First-principles data

- Ag2MgSiS3Se (#8): DFT (PBEsol) electron band mass 0.19 m0
- GaPaSnO6 (#163): DFT (r2SCAN) electron band mass 34.00 m0
- K2Zn5As4 (#63): DFT (r2SCAN) electron band mass 0.17 m0
- RbMoO2F3 (#74): DFT (r2SCAN) electron band mass 4.20 m0